Bi10 Ca11 (I4/mmm, no. 139) by r2SCAN+rVV10 => mean atoms-in-molecules (AIM) basin volume for Ca 16.0 Å^3, mean atoms-in-molecules (AIM) basin volume for Bi 48.4 Å^3
osmium disilicide (OsSi₂) (C2/m, no. 12) by r2SCAN meta-GGA => mean atoms-in-molecules (AIM) basin volume for Os 19.2 Å^3, mean atoms-in-molecules (AIM) basin volume for Si 11.6 Å^3
Au1 Pd6 Zn5 (Immm, no. 71) by r2SCAN meta-GGA => mean atoms-in-molecules (AIM) basin volume for Pd 16.4 Å^3, mean atoms-in-molecules (AIM) basin volume for Au 18.0 Å^3, mean atoms-in-molecules (AIM) basin volume for Zn 11.2 Å^3
SrPdAgSb2 (I-4m2) by r2SCAN+rVV10 => mean atoms-in-molecules (AIM) basin volume for Sr 20.3 Å^3, mean atoms-in-molecules (AIM) basin volume for Pd 22.9 Å^3, mean atoms-in-molecules (AIM) basin volume for Ag 21.2 Å^3, mean atoms-in-molecules (AIM) basin volume for Sb 29.0 Å^3
C2 Zr3 (C2/m, no. 12) by r2SCAN meta-GGA => mean atoms-in-molecules (AIM) basin volume for Zr 16.0 Å^3, mean atoms-in-molecules (AIM) basin volume for C 15.3 Å^3
C₁₂H₃₂Au₂Cl₈N₂O₆ (P1̄, no. 2) by r2SCAN+rVV10 => mean atoms-in-molecules (AIM) basin volume for N 10.4 Å^3, mean atoms-in-molecules (AIM) basin volume for H 5.3 Å^3, mean atoms-in-molecules (AIM) basin volume for Au 21.2 Å^3, mean atoms-in-molecules (AIM) basin volume for C 7.4 Å^3, mean atoms-in-molecules (AIM) basin volume for O 14.8 Å^3, mean atoms-in-molecules (AIM) basin volume for Cl 30.7 Å^3
Cl7 Cs3 Sn1 (P4/mbm, no. 127) by r2SCAN+rVV10 => mean atoms-in-molecules (AIM) basin volume for Cs 39.0 Å^3, mean atoms-in-molecules (AIM) basin volume for Sn 12.2 Å^3, mean atoms-in-molecules (AIM) basin volume for Cl 33.4 Å^3
C₁₂H₂₈N₆NiO₆ (P1̄, no. 2) by r2SCAN+rVV10 => mean atoms-in-molecules (AIM) basin volume for N 9.3 Å^3, mean atoms-in-molecules (AIM) basin volume for H 5.7 Å^3, mean atoms-in-molecules (AIM) basin volume for Ni 9.7 Å^3, mean atoms-in-molecules (AIM) basin volume for C 7.4 Å^3, mean atoms-in-molecules (AIM) basin volume for O 15.1 Å^3
As2 I3 P1 Pb6 (C2/m, no. 12) by r2SCAN+rVV10 => mean atoms-in-molecules (AIM) basin volume for Pb 27.7 Å^3, mean atoms-in-molecules (AIM) basin volume for As 30.8 Å^3, mean atoms-in-molecules (AIM) basin volume for P 28.5 Å^3, mean atoms-in-molecules (AIM) basin volume for I 43.2 Å^3
Mg7 Zn3 (C2/m, no. 12) by r2SCAN meta-GGA => mean atoms-in-molecules (AIM) basin volume for Mg 9.1 Å^3, mean atoms-in-molecules (AIM) basin volume for Zn 43.6 Å^3
O2 Pa2 S2 Se1 (R3̄m, no. 166) by r2SCAN+rVV10 => mean atoms-in-molecules (AIM) basin volume for Pa 16.9 Å^3, mean atoms-in-molecules (AIM) basin volume for O 10.4 Å^3, mean atoms-in-molecules (AIM) basin volume for Se 26.1 Å^3, mean atoms-in-molecules (AIM) basin volume for S 27.7 Å^3
Ag1 Pd6 Pt1 (P4/mmm, no. 123) by r2SCAN meta-GGA => mean atoms-in-molecules (AIM) basin volume for Pd 15.0 Å^3, mean atoms-in-molecules (AIM) basin volume for Pt 16.9 Å^3, mean atoms-in-molecules (AIM) basin volume for Ag 14.9 Å^3
In2 La3 Rh4 (C2/m, no. 12) by r2SCAN meta-GGA => mean atoms-in-molecules (AIM) basin volume for La 22.5 Å^3, mean atoms-in-molecules (AIM) basin volume for Rh 23.5 Å^3, mean atoms-in-molecules (AIM) basin volume for In 21.7 Å^3
alpha-Fe₆Ga₅ by r2SCAN meta-GGA => mean atoms-in-molecules (AIM) basin volume for Fe 12.2 Å^3, mean atoms-in-molecules (AIM) basin volume for Ga 14.3 Å^3
Ga1 Ir2 Mg1 Sr2 (Ibam, no. 72) by r2SCAN meta-GGA => mean atoms-in-molecules (AIM) basin volume for Sr 20.6 Å^3, mean atoms-in-molecules (AIM) basin volume for Mg 6.3 Å^3, mean atoms-in-molecules (AIM) basin volume for Ir 38.0 Å^3, mean atoms-in-molecules (AIM) basin volume for Ga 14.7 Å^3
Ag3 Ba4 Sn1 (Pmm2, no. 25) by r2SCAN meta-GGA => mean atoms-in-molecules (AIM) basin volume for Ba 34.1 Å^3, mean atoms-in-molecules (AIM) basin volume for Ag 39.2 Å^3, mean atoms-in-molecules (AIM) basin volume for Sn 45.8 Å^3